Calculated properties

1. P-4m2 Si3Ge(210) [diamond structure (310)] on P42/mnm TiO2(100): r2SCAN+rVV10 work per unit area to separate the interface into two free surfaces 1.32 J m-2, minimum interfacial distance 1.68 angstrom, interface dipole -0.58 eV
2. Hf3NbSn2 [Amm2, orthorhombic]: PBEsol (remark: doubtful: it relaxed to a cell whose proportions differ from the given one's by over 8%) incompressibility 130 GPa
3. HgCaC4N4S4 [I-4, tetragonal]: optB88-vdW lowest Γ-point phonon frequency excluding acoustic modes (imaginary reported as negative) -73.83 1/cm
4. delafossite CuGaO2 [R-3m], +1.5% uniaxial strain along [11-20]: r2SCAN strain energy Es 1.549 meV per atom, stress along the uniaxial loading direction (positive for tension) 3.144 GPa
5. Ba4Pd2Au [I-42d]: r2SCAN orbital-resolved DOS at EF for Ba 5d (eV⁻¹ per Ba atom) 0.70, orbital-resolved DOS at EF for Pd 4d (eV⁻¹ per Pd atom) 0.074, orbital-resolved DOS at EF for Au 5d (eV⁻¹ per Au atom) 0.026
6. MnGeF4 [C2/c, monoclinic]: r2SCAN+U magnetic moment 0.00 Bohr magnetons per atom
7. Nb3WMo2 [Imma, orthorhombic]: r2SCAN calculated electronic band gap 0.00 eV
8. SrAs(10-10)/PbTe(111) junction: r2SCAN+rVV10 work per unit area to separate the interface into two free surfaces 0.972 J m-2, minimum interfacial distance 2.79 angstrom, interface dipole -0.973 eV
9. Sc3InS6 [C2/c, monoclinic], temperature: 900, bands: hse06, doping: 19: Boltzmann transport at a constant relaxation time (r2SCAN's bands fitted to HSE06's, with spin-orbit coupling) S (ne = 10¹⁹ cm⁻³, T = 900 K, constant τ) -502 uV/K, transport effective mass at an electron density of 10¹⁹ cm⁻³ and 900 K 0.97 m0, Fermi surface complexity factor at an electron concentration of 10¹⁹ cm⁻³ and 900 K 2.2, maximum n-type power factor at 900 K (τ = 10 fs) 40.3 μW/(cm K²), n-type PF_max (best axis, 900 K, τ = 10 fs) 72.1 μW/(cm K²), n-type power factor anisotropy at 900 K (best-axis peak over worst-axis value at the same doping) 5.8
10. MgNi3F8 [R-3m, rhombohedral]: r2SCAN+U+rVV10 Ni quadrupolar coupling constant CQ (absolute value) 1.52 MHz, frequency of the uppermost Ni NQR line 0.776 MHz
11. Pt2Si3(0001)/Mo2GaC(0001) junction: r2SCAN+rVV10 work per unit area to separate the interface into two free surfaces 4.20 J m-2, minimum interfacial distance 2.42 angstrom, contact potential Vc 0.0462 eV
12. PuTiBr6 [C2/m, monoclinic]: HSE06 calculated electronic band gap 2.39 eV